DFT results

PrOI in P4/nmm, electrons as charge carriers / r²SCAN+SOC / maximum power factor divided by relaxation time at 300 K 19 ×10¹⁰ W/(m K² s) / maximum power factor divided by relaxation time at 600 K 48 ×10¹⁰ W/(m K² s) / maximum power factor divided by relaxation time at 900 K 71 ×10¹⁰ W/(m K² s)
MgSnTe2 in R-3m, electrons as charge carriers / r²SCAN+SOC (remark: The undoped crystal's own electrons and holes change the coefficient by 10 μV/K or more up to 10²⁰ per cm³ at 300 K, up to 10²⁰ at 600 K and up to 10²⁰ at 900 K, and the second set's often at heavier doping and lower temperature too. Those values hang on the overlap, and on giving electrons and holes the same relaxation time. r2SCAN can close a real gap. HSE06 gives these bands no gap) / maximum S²σ/τ at 300 K for abs(S) ≥ 100 μV/K 11 ×10¹⁰ W/(m K² s)
ScPSe2S2 in P-1, electrons / HSE06+SOC / maximum power factor divided by relaxation time at 300 K 7.5 ×10¹⁰ W/(m K² s) / maximum power factor divided by relaxation time at 600 K 15 ×10¹⁰ W/(m K² s) / maximum power factor divided by relaxation time at 900 K 22 ×10¹⁰ W/(m K² s)
brownmillerite-type Ca2Al2O5, p-type transport / r²SCAN+SOC / maximum power factor divided by relaxation time at 300 K 8.5 ×10¹⁰ W/(m K² s) / maximum power factor divided by relaxation time at 600 K 17 ×10¹⁰ W/(m K² s) / maximum power factor divided by relaxation time at 900 K 26 ×10¹⁰ W/(m K² s)
YAgOTe in P4/nmm, p-type transport / r²SCAN+SOC / maximum power factor divided by relaxation time at 300 K 24 ×10¹⁰ W/(m K² s) / maximum power factor divided by relaxation time at 600 K 58 ×10¹⁰ W/(m K² s) / maximum power factor divided by relaxation time at 900 K 85 ×10¹⁰ W/(m K² s)
rhombohedral NdOF, p-type transport / r²SCAN+SOC / maximum power factor divided by relaxation time at 300 K 18 ×10¹⁰ W/(m K² s) / maximum power factor divided by relaxation time at 600 K 31 ×10¹⁰ W/(m K² s) / maximum power factor divided by relaxation time at 900 K 36 ×10¹⁰ W/(m K² s)
Ag2HgGeSe3S in Cm, electrons / r²SCAN+SOC (remark: The undoped crystal's own electrons and holes change the coefficient by 10 μV/K or more up to 10¹⁸ per cm³ at 600 K and up to 10¹⁹ at 900 K, and the second set's often at heavier doping and lower temperature too. Those values hang on the gap, and on giving electrons and holes the same relaxation time. r2SCAN usually makes a gap too narrow. HSE06 gives these bands a gap of 0.82 eV) / maximum power factor divided by relaxation time at 300 K 1.2 ×10¹⁰ W/(m K² s) / maximum power factor divided by relaxation time at 600 K 4.7 ×10¹⁰ W/(m K² s) / maximum power factor divided by relaxation time at 900 K 14 ×10¹⁰ W/(m K² s)
Cu2ZnSnSe2S2 in Fmm2, electrons as charge carriers / HSE06+SOC / maximum power factor divided by relaxation time at 300 K 3.4 ×10¹⁰ W/(m K² s) / maximum power factor divided by relaxation time at 600 K 11 ×10¹⁰ W/(m K² s) / maximum power factor divided by relaxation time at 900 K 22 ×10¹⁰ W/(m K² s)
LaInO3 in Imma, p-type transport / r²SCAN+SOC / maximum power factor divided by relaxation time at 300 K 18 ×10¹⁰ W/(m K² s) / maximum power factor divided by relaxation time at 600 K 48 ×10¹⁰ W/(m K² s) / maximum power factor divided by relaxation time at 900 K 62 ×10¹⁰ W/(m K² s)
4H-ZnSe, p-type transport / HSE06+SOC / maximum power factor divided by relaxation time at 300 K 6.0 ×10¹⁰ W/(m K² s) / maximum power factor divided by relaxation time at 600 K 14 ×10¹⁰ W/(m K² s)
AlPS4 in I222, p-type transport / r²SCAN+SOC / maximum power factor divided by relaxation time at 300 K 11 ×10¹⁰ W/(m K² s) / maximum power factor divided by relaxation time at 600 K 24 ×10¹⁰ W/(m K² s) / maximum power factor divided by relaxation time at 900 K 30 ×10¹⁰ W/(m K² s)
rock-salt CsBr in Fm-3m, p-type transport / r²SCAN+SOC / maximum power factor divided by relaxation time at 300 K 32 ×10¹⁰ W/(m K² s) / maximum power factor divided by relaxation time at 600 K 46 ×10¹⁰ W/(m K² s) / maximum power factor divided by relaxation time at 900 K 46 ×10¹⁰ W/(m K² s)